Crystal & Space group & Functional & Result \\
\hline
cubic GeTe & Fm-3m & GGA-PBE & conventional cell volume 217.5 Å³; number of atoms in the cell 8; volume per atom 27.18 Å³ \\
LiPbLuO$_4$ & Imma & r²SCAN & conventional cell volume 396.2 Å³; number of atoms in the cell 28 \\
Lu$_2$MgTiO$_6$ & C2/m & r²SCAN & conventional cell volume (Z = 2) 215.2 Å³; volume per atom 10.76 Å³ \\
NdCI & C2/m & vdW-DF-cx & conventional cell volume 316.0 Å³; number of atoms in the cell 12 \\
Mg$_2$CrSO$_8$ & Amm2 & PBE+U & conventional cell volume 292.1 Å³; number of atoms in the cell 24 \\
Ga$_2$AlSb$_3$ & P6$_3$mc & PET-OMAD-S (machine-learned potential) & conventional cell volume 344.5 Å³; number of atoms in the cell 12 \\
CdSnSTe & P3m1 & PET-MAD-S 1.6 (machine-learned potential) & conventional cell volume (4 atoms) 138.3 Å³ \\
cubic RbCdF$_3$ & - & SevenNet-0 (machine-learned potential) & conventional cell volume 91.59 Å³; number of atoms in the cell 5 \\
NaYbS$_2$ & R$\bar{3}$m & GGA-PBE & conventional cell volume (hexagonal axes, Z = 3) 270.5 Å³ \\
Sr$_3$CaS$_4$ & P4/mmm & GGA-PBEsol & conventional cell volume 205.8 Å³; number of atoms in the cell 8; volume per atom 25.73 Å³ \\
TiWS$_2$Te$_2$ & P3m1 & rev-vdW-DF2 & conventional cell volume (6 atoms) 135.9 Å³ \\
Zr$_4$SiSn & I422 & PET-OMat-S (machine-learned potential) & conventional cell volume 255.2 Å³; number of formula units Z 2; volume per atom 21.26 Å³ \\
FeCoCuPb & F$\bar{4}$3m & MACE-MPA-0 (machine-learned potential) & conventional cell volume 235.1 Å³; number of formula units Z 4; volume per atom 14.70 Å³ \\
BiTaO4 & Pnna & r²SCANh & conventional cell volume 330.5 Å³; number of atoms in the cell 24; volume per atom 13.77 Å³ \\
CsCdI$_3$ & Pnma & r²SCAN & conventional cell volume (Z = 4) 848.0 Å³; volume per atom 42.40 Å³ \\
NiAuIn$_4$ & P4/mmm & r²SCAN & conventional cell volume (6 atoms) 128.9 Å³ \\
tetragonal NaTaO$_3$ & P4/mbm & GGA-PBEsol & conventional cell volume (10 atoms) 119.3 Å³ \\
TaRe$_2$Al & Fm$\bar{3}$m & r²SCAN & conventional cell volume 244.0 Å³; number of formula units Z 4 \\
YZn$_3$P$_3$ & P6$_3$/mmc & HSE & conventional cell volume (Z = 2) 274.3 Å³ \\
RbSrCl3 & Pnma & HSE & conventional cell volume 681.5 Å³; number of atoms in the cell 20 \\
Li3UO4 & P2/c & SevenNet-l3i5 (machine-learned potential) & conventional cell volume (16 atoms) 178.7 Å³ \\
Mn3Fe2Co2 & R3m & MEAM (force field) & conventional cell volume (hexagonal axes, 21 atoms) 246.6 Å³; volume per atom 11.74 Å³ \\
Fe$_5$Ru & C2/m & GGA-PBEsol & conventional cell volume 138.0 Å³; number of formula units Z 2 \\
Hg$_6$SeS$_2$Te$_3$ & P31m & SevenNet-0 (machine-learned potential) & conventional cell volume 391.6 Å³; number of formula units Z 1; volume per atom 32.63 Å³ \\
SrInAlO4 & P21/m & r²SCAN & conventional cell volume (14 atoms) 206.1 Å³ \\
NaRhS$_2$ & P$\bar{3}$m1 & r²SCAN & conventional cell volume (4 atoms) 71.12 Å³ \\
Sb4SSe2Te3 & Cm & PET-OMAD-S+D3(BJ) (machine-learned potential) & conventional cell volume (20 atoms) 534.9 Å³ \\
Be$_2$Hg$_2$ZnTe$_5$ & I$\bar{4}$m2 & r²SCAN & conventional cell volume (20 atoms) 572.9 Å³ \\
Y$_5$Ta$_2$O$_{12}$ & C2/m & r²SCAN & conventional cell volume (Z = 2) 509.6 Å³ \\
ZnSnBi$_2$ & I$\bar{4}$2d & LDA & conventional cell volume 524.5 Å³; number of atoms in the cell 16 \\
Co9Si4Sm & I4/mcm, tetragonal & r²SCAN & conventional cell volume 680.4 Å³; number of atoms in the cell 56 \\
ScInW$_2$O$_8$ & P$\bar{3}$m1 & GGA-PBEsol & conventional cell volume 213.7 Å³; number of formula units Z 1; volume per atom 17.81 Å³ \\